DFT results

[PBE+D3(BJ)] SnWS3Se (space group P3m1): unit cell volume = 120.6 Å³, number of formula units Z = 1, volume per atom = 20.09 Å³
[r2SCAN-L] CuAl (space group P6/mmm): unit cell volume (6 atoms) = 90.11 Å³
[MACE-MPA-0+D3(BJ) (machine-learned potential)] NaSbO2 (space group C2/c) (remark: doubtful: it relaxed to a cell whose proportions differ from the given one's by over 8%): unit cell volume (Z = 4) = 241.7 Å³
[DFT-PBE] Mn3S16 (space group P1): unit cell volume (19 atoms) = 525.9 Å³, volume per atom = 27.68 Å³